First-principles data

[r²SCAN] PtIr3B3 [No. 148]: E_hull = 93 meV/atom, atomization energy per atom = 6.70 eV atom⁻¹, density of states at the Fermi energy = 0.26 per eV per atom, band value of the electronic specific heat coefficient = 4.34 mJ/(mol K²), theoretical density = 15.41 g/cm^3, formation energy with SOC = -0.153 eV atom⁻¹
[r²SCAN] AlAg4Mg2Ca [No. 166]: E_hull = 92 meV/atom, atomization energy per atom = 2.73 eV atom⁻¹, density of states at the Fermi energy = 0.33 per eV per atom, band value of the electronic specific heat coefficient = 6.24 mJ/(mol K²), theoretical density = 5.71 g/cm^3
[r²SCAN] Au2Cu3 [No. 71]: E_hull = 39 meV/atom, atomization energy per atom = 3.72 eV atom⁻¹, density of states at the Fermi energy = 0.27 per eV per atom, band value of the electronic specific heat coefficient = 3.20 mJ/(mol K²), theoretical density = 13.81 g/cm^3, formation energy with SOC = -0.017 eV atom⁻¹
[r²SCAN] Cu3PtRh [No. 12]: E_hull = 76 meV/atom, atomization energy per atom = 4.61 eV atom⁻¹, density of states at the Fermi energy = 0.61 per eV per atom, band value of the electronic specific heat coefficient = 7.25 mJ/(mol K²), theoretical density = 12.6 g/cm^3, formation energy with SOC = -0.050 eV atom⁻¹
[r²SCAN] Ni5GaP [P4/mmm]: E_hull = 0.0 meV/atom, atomization energy per atom = 4.66 eV atom⁻¹, density of states at the Fermi energy = 0.14 per eV per atom, band value of the electronic specific heat coefficient = 2.31 mJ/(mol K²), theoretical density = 8.31 g/cm^3
[r²SCAN] Zn2Au3Ca2 [No. 12]: E_hull = 37 meV/atom, atomization energy per atom = 3.10 eV atom⁻¹, density of states at the Fermi energy = 0.49 per eV per atom, band value of the electronic specific heat coefficient = 8.05 mJ/(mol K²), theoretical density = 9.26 g/cm^3, formation energy with SOC = -0.624 eV atom⁻¹
[r²SCAN] ZrRh2IrB [P4/mmm]: E_hull = 81 meV/atom, atomization energy per atom = 6.74 eV atom⁻¹, density of states at the Fermi energy = 0.03 per eV per atom, band value of the electronic specific heat coefficient = 0.35 mJ/(mol K²), theoretical density = 11.84 g/cm^3, formation energy with SOC = -0.751 eV atom⁻¹
[r²SCAN] Tl2PdSr [No. 63]: E_hull = 0.0 meV/atom, atomization energy per atom = 3.01 eV atom⁻¹, density of states at the Fermi energy = 0.53 per eV per atom, band value of the electronic specific heat coefficient = 5.04 mJ/(mol K²), theoretical density = 9.68 g/cm^3, formation energy with SOC = -0.522 eV atom⁻¹